DFT results

Cl6LiPtRb (P312, No. 149) was studied in r2SCAN+rVV10, where its quadrupole coupling size (Li) equals 0.025 MHz, its highest NQR line (Li) equals 0.013 MHz, its field gradient Vzz (Cl) equals 27.3 ×10²¹ V/m², its field gradient's asymmetry (Cl) equals 0.15, its quadrupole coupling size (Cl) equals 53.9 MHz and its highest NQR line (Cl) equals 27.1 MHz.